Calculated properties

Formula & Space group & Case & Functional & Remark & Result \\
\hline
In2BP3O12 & P63/m & holes & r2SCAN+SOC & The holes are so heavy that they may hop rather than move in bands, which the calculation assumes & thermopower at 300 K for a doping level of 1e+18 cm⁻³ 770 μV K⁻¹; thermopower at 300 K for a doping level of 1e+19 cm⁻³ 572 μV K⁻¹; thermopower at 300 K for a doping level of 1e+20 cm⁻³ 374 μV K⁻¹; thermopower at 300 K for a doping level of 1e+21 cm⁻³ 181 μV K⁻¹ \\
trigonal GaScCu2O4 & P-3m1 & conduction electrons & r2SCAN+SOC & - & thermopower at 300 K for a doping level of 1e+18 cm⁻³ -405 μV K⁻¹; thermopower at 300 K for a doping level of 1e+19 cm⁻³ -215 μV K⁻¹; thermopower at 300 K for a doping level of 1e+20 cm⁻³ -71 μV K⁻¹ \\
tetragonal Sr2SeS & P4/mmm & hole-type charge carriers & HSE06+SOC & - & thermopower at 300 K for a doping level of 1e+18 cm⁻³ 494 μV K⁻¹; thermopower at 300 K for a doping level of 1e+19 cm⁻³ 302 μV K⁻¹; thermopower at 300 K for a doping level of 1e+20 cm⁻³ 133 μV K⁻¹; thermopower at 300 K for a doping level of 1e+21 cm⁻³ 45 μV K⁻¹ \\
monoclinic Bi3AsTe3 & P2_1/m & conduction electrons & HSE06+SOC & - & thermopower at 300 K for a doping level of 1e+18 cm⁻³ -68 μV K⁻¹; thermopower at 300 K for a doping level of 1e+19 cm⁻³ -77 μV K⁻¹; thermopower at 300 K for a doping level of 1e+20 cm⁻³ -102 μV K⁻¹; thermopower at 300 K for a doping level of 1e+21 cm⁻³ -41 μV K⁻¹ \\
rhombohedral bismuth triiodide & - & hole-type charge carriers & HSE06+SOC & - & thermopower at 300 K for a doping level of 1e+18 cm⁻³ 671 μV K⁻¹; thermopower at 300 K for a doping level of 1e+19 cm⁻³ 473 μV K⁻¹; thermopower at 300 K for a doping level of 1e+20 cm⁻³ 275 μV K⁻¹; thermopower at 300 K for a doping level of 1e+21 cm⁻³ 83 μV K⁻¹ \\
cubic BiRbCs2F6 & Fm-3m & hole-type charge carriers & HSE06+SOC & - & thermopower at 300 K for a doping level of 1e+18 cm⁻³ 682 μV K⁻¹; thermopower at 300 K for a doping level of 1e+19 cm⁻³ 483 μV K⁻¹; thermopower at 300 K for a doping level of 1e+20 cm⁻³ 288 μV K⁻¹; thermopower at 300 K for a doping level of 1e+21 cm⁻³ 114 μV K⁻¹ \\
orthorhombic perovskite calcium titanate & - & conduction electrons & r2SCAN+SOC & - & thermopower at 300 K for a doping level of 1e+18 cm⁻³ -624 μV K⁻¹; thermopower at 300 K for a doping level of 1e+19 cm⁻³ -428 μV K⁻¹; thermopower at 300 K for a doping level of 1e+20 cm⁻³ -248 μV K⁻¹; thermopower at 300 K for a doping level of 1e+21 cm⁻³ -101 μV K⁻¹ \\
monoclinic Na2K4TeO6 & P2_1/c & conduction electrons & HSE06+SOC & - & thermopower at 300 K for a doping level of 1e+18 cm⁻³ -388 μV K⁻¹; thermopower at 300 K for a doping level of 1e+19 cm⁻³ -199 μV K⁻¹; thermopower at 300 K for a doping level of 1e+20 cm⁻³ -61 μV K⁻¹ \\
rhombohedral PbZrO3 (lead zirconate) & R-3c & conduction electrons & HSE06+SOC & - & thermopower at 300 K for a doping level of 1e+18 cm⁻³ -495 μV K⁻¹; thermopower at 300 K for a doping level of 1e+19 cm⁻³ -300 μV K⁻¹; thermopower at 300 K for a doping level of 1e+20 cm⁻³ -127 μV K⁻¹; thermopower at 300 K for a doping level of 1e+21 cm⁻³ -50 μV K⁻¹ \\
orthorhombic InScTe3 & Cmc2_1 & hole-type charge carriers & HSE06+SOC & - & thermopower at 300 K for a doping level of 1e+18 cm⁻³ 358 μV K⁻¹; thermopower at 300 K for a doping level of 1e+19 cm⁻³ 176 μV K⁻¹; thermopower at 300 K for a doping level of 1e+20 cm⁻³ 77 μV K⁻¹ \\
SrCaCr2O8 & I-4m2 & electrons & r2SCAN+SOC & - & thermopower at 300 K for a doping level of 1e+18 cm⁻³ -541 μV K⁻¹; thermopower at 300 K for a doping level of 1e+19 cm⁻³ -344 μV K⁻¹; thermopower at 300 K for a doping level of 1e+20 cm⁻³ -161 μV K⁻¹; thermopower at 300 K for a doping level of 1e+21 cm⁻³ -46 μV K⁻¹ \\
tetragonal Al2CuAgTe4 & I-42m & hole-type charge carriers & r2SCAN+SOC & The undoped crystal's own electrons and holes change the coefficient by 10 μV/K or more up to 10¹⁸ per cm³ at 900 K, and the second set's often at heavier doping and lower temperature too. Those values hang on the gap, and on giving electrons and holes the same relaxation time. r2SCAN usually makes a gap too narrow. HSE06 gives these bands a gap of 1.30 eV & thermopower at 300 K for a doping level of 1e+18 cm⁻³ 383 μV K⁻¹; thermopower at 300 K for a doping level of 1e+19 cm⁻³ 212 μV K⁻¹; thermopower at 300 K for a doping level of 1e+20 cm⁻³ 112 μV K⁻¹; thermopower at 300 K for a doping level of 1e+21 cm⁻³ 43 μV K⁻¹ \\